{"formula": "cubic Y2O3", "sg": "Ia-3", "case": "interstitial H next to interstitial H", "xc": "PBE0", "E_b (energy cost of separating the pair) for (H_{i}-H_{i})^•• from H_{i}^• + H_{i}^• [eV]": -0.24, "E_b (energy cost of separating the pair) for (H_{i}-H_{i})^× from H_{i}′ + H_{i}^• [eV]": 0.41, "E_b (energy cost of separating the pair) for (H_{i}-H_{i})′′ from H_{i}′ + H_{i}′ [eV]": -0.32}
{"formula": "BeCd4Te5", "sg": "Imm2", "xc": "r²SCAN", "volume [Å3/atom]": 32}
{"formula": "CoCrP2", "sg": "Pmn21", "xc": "r²SCAN", "net magnetic moment μ [μB per atom]": 0.5}
{"formula": "Cu4Fe2SeS3", "sg": "Cm", "xc": "PET-OMat-S (machine-learned potential)", "remark": "without LO-TO splitting", "highest-frequency Γ mode without LO–TO splitting [cm-1]": 371}
{"formula": "ScCoCu", "sg": "Imma", "xc": "r²SCAN", "compression modulus [GPa]": 126}
{"formula": "MgSr2AsP", "sg": "Cmc21", "xc": "r2SCAN+rVV10 and r2SCAN", "Fröhlich coupling constant α for electrons": 0.964, "electron-polaron binding energy E_b [meV]": 29, "polaron-renormalized electron effective mass [m₀]": 0.47, "hole–LO-phonon Fröhlich coupling α_h": 1.22, "polaronic binding energy of a hole [meV]": 37, "h⁺ polaron eff. mass [m₀]": 0.78}
{"formula": "CsAlO2", "sg": "Fd-3m", "case": "holes", "xc": "HSE06 with spin–orbit coupling", "thermoelectric power at 900 K and a carrier density of 1e+18 cm⁻³ [μV/K]": 837, "thermoelectric power at 900 K and a carrier density of 1e+19 cm⁻³ [μV/K]": 638, "thermoelectric power at 900 K and a carrier density of 1e+20 cm⁻³ [μV/K]": 440, "thermoelectric power at 900 K and a carrier density of 1e+21 cm⁻³ [μV/K]": 241}
{"formula": "Sc9S2", "sg": "Cmc21", "xc": "r²SCAN", "number of interstitial electrons per formula unit": 0.39}
{"formula": "α-osmium tetraphosphide", "experiment": "band gap = 0.4 eV (r, CdP4 type, powder, 300 to 500 K, thermal gap, twice the resistivity activation energy, resistivity vs temperature)", "xc": "HSE06@PBE", "theoretical energy band gap [eV]": 1.2}
{"formula": "Be5Ti4Zr", "sg": "P4/mmm", "xc": "r²SCAN", "volume [Å3/atom]": 13}
{"formula": "Tl2ThBr4Cl2", "sg": "C2/m", "xc": "r2SCAN+rVV10", "electron effective mass at 18° from the normal to the bc plane [m₀]": 0.39, "electron effective mass along b [m₀]": 0.50, "m_e* (18° from [001]) [m₀]": 0.85}
{"formula": "Y3C2", "sg": "P-3m1", "xc": "r²SCAN", "ΔH_f [eV/atom]": -0.4}
{"formula": "Y4IrGa3", "sg": "Pmm2", "xc": "r²SCAN", "volume [Å3/atom]": 23}
{"formula": "Al2IrCa", "sg": "Pnma", "xc": "r²SCAN", "remark": "metallic, and in good metals electrons carry most of the heat", "bulk/shear modulus ratio": 2.11, "longitudinal sound velocity [km s⁻¹]": 5.21, "transverse wave speed c_T [km s⁻¹]": 2.81, "average elastic wave velocity v_m [km s⁻¹]": 3.13, "characteristic Debye temperature Θ [K]": 350, "glass limit of κ_lat [W/mK]": 0.85}
{"formula": "Ni2Sn2Sb", "sg": "P21/m", "xc": "r²SCAN", "plasma frequency [eV]": 4.48, "v_F,rms [×10⁵ m/s]": 5.91, "product of resistivity and mean free path [×10⁻¹⁶ Ω m²]": 15.5, "ħω_p,min [eV]": 3.72, "maximum plasma energy ħω_p [eV]": 5.34, "resistivity scaling figure of merit ρλ for the best axis [×10⁻¹⁶ Ω m²]": 11.4}
{"formula": "Bi4P6Se18", "sg": "P-1", "xc": "r2SCAN with spin–orbit coupling", "valence-band spin splitting [meV]": 0.00, "valence-band spin-splitting strength α_v [eV Å]": 0.00, "conduction-electron spin splitting [meV]": 0.00, "CB spin-splitting coefficient α [eV Å]": 0.00}